Calculated properties

- Bi2Sn2Te5 (P-3m1): optB86b-vdW cell volume (Z = 1) 304.7 Å³, volume per atom 33.86 Å³
- cobalt gold nickel arsenide Co₂AuNiAs₂ (P6̄2m): DFT (PBE) volume of the unit cell (18 atoms) 250.6 Å³
- GeSi₃C₃Sn (P3m1): rev-vdW-DF2 cell volume (8 atoms) 114.0 Å³, volume per atom 14.25 Å³
- monoclinic tantalum(IV) telluride (C2/m): vdW-DF-cx volume of the unit cell 462.1 Å³, number of atoms in the cell 18
- Mg2TcO4 (C2/c): DFT (r2SCAN) unit cell volume 300.2 Å³, number of atoms in the cell 28
- CoAg2Sn4 (C2/m): optPBE-vdW volume of the conventional unit cell 310.0 Å³, number of atoms in the cell 14
- silver indium tin antimonide Ag₆In₂SnSb (P6̄m2): DFT (r2SCAN) unit cell volume (Z = 1) 220.3 Å³
- strontium terbium magnesium oxide SrTb₂MgO₅ (Immm): DFT (r2SCAN) unit cell volume 241.4 Å³, number of formula units Z 2
- PtCo₃Al₄ intermetallic (P4/mmm): r2SCAN+rVV10 conventional cell volume 95.76 Å³, number of atoms in the cell 8
- Zn2SnGeN4 (Pc): PBE+D3(BJ) unit cell volume 202.0 Å³, number of formula units Z 2
- CuScTe2 (P2/m): HSE06+D3 volume of the unit cell 193.1 Å³, number of atoms in the cell 8, volume per atom 24.14 Å³
- hexagonal diamond (carbon): RPBE unit cell volume (4 atoms) 23.17 Å³
- BiSbTe3 (P21/m): PBE+D3(BJ) unit cell volume 326.5 Å³, number of formula units Z 2
- Mo2O3 (P6322): r2SCAN+U volume of the unit cell (10 atoms) 117.5 Å³, volume per atom 11.75 Å³
- LiNbO3 (P4mm): DFT (PBE) cell volume 64.41 Å³, number of formula units Z 1
- Sc₆GaAs₂Se₃ (C2/m): DFT (r2SCAN) volume of the conventional unit cell 495.4 Å³, number of formula units Z 2
- lithium iron bromide Li₂FeBr₄ (Cmmm): r2SCAN+U unit cell volume 328.3 Å³, number of formula units Z 2, volume per atom 23.45 Å³
- MgZn₄S₄Te (I4̄m2): MACE-MPA-0 (machine-learned potential) volume of the conventional unit cell 449.4 Å³, number of formula units Z 2
- half-Heusler HfRhSb: DFT (r2SCAN) volume of the conventional unit cell (Z = 4) 245.4 Å³, volume per atom 20.45 Å³
- Nb₆GaPb intermetallic (Pm3̄): SevenNet-0 (machine-learned potential) volume of the conventional unit cell 147.7 Å³, number of atoms in the cell 8, volume per atom 18.46 Å³
- lutetium yttrium aluminum oxide LuYAl₂O₆ (Fm3̄m): DFT (PBEsol) unit cell volume (40 atoms) 391.5 Å³
- Ti3Mo3RhCu (R3): DFT (PBEsol) conventional cell volume (hexagonal axes, 24 atoms) 353.5 Å³, volume per atom 14.73 Å³
- beta-sodium ferrite: PBE0 conventional cell volume 217.8 Å³, number of formula units Z 4
- Cu3VSe2Te2 (I-4m2): hybrid DFT (HSE06) conventional cell volume (32 atoms) 786.3 Å³